Calculated properties

Compound & Symmetry & Theory & Result \\
\hline
hexagonal YTlSe₂ & P6₃/mmc & r2SCAN & volume of the conventional unit cell (Z = 2) 233.1 Å³ \\
La3AuN3 & P4/mmm & r²SCAN+SOC & conventional cell volume 129.0 Å³; number of formula units Z 1 \\
rhombohedral tin sesquiselenide & R3̄m & r²SCAN+rVV10 & conventional cell volume (hexagonal axes, 15 atoms) 391.4 Å³ \\
hexagonal copper monoxide & P6₃mc & LDA & volume of the conventional unit cell 43.08 Å³; number of atoms in the cell 4; volume per atom 10.77 Å³ \\
hexagonal CaPb₂ & P6₃/mmc & r2SCAN & unit cell volume 193.4 Å³; number of atoms in the cell 6; volume per atom 32.24 Å³ \\
cinnabar-type mercury(II) selenide & - & rev-vdW-DF2 & unit cell volume (Z = 3) 158.8 Å³ \\
tetragonal MgCu₂SnS₄ & P4̄2m & MS-PBEl & unit-cell volume (8 atoms) 167.5 Å³ \\
monoclinic SnGeSi & C2 & vdW-DF-C09 & volume of the unit cell 311.8 Å³; number of formula units Z 4 \\